Computed values

With r²SCANh, we obtain for Zn3Be8GeTe12 (No. 1) a volume of the unit cell (Z = 1) of 598.6 Å³ and a volume per atom of 24.94 Å³. Calculations on LaCd2 (No. 191) with PBEsol yield a volume of the unit cell of 75.83 Å³ and a number of formula units Z of 1. With r2SCAN, we obtain for RbYIn2I6 (No. 146) a volume of the unit cell (hexagonal axes, 30 atoms) of 1448 Å³. With LDA, we obtain for BaPdCu (P-6m2) a volume of the unit cell of 69.27 Å³ and a number of atoms in the cell of 3.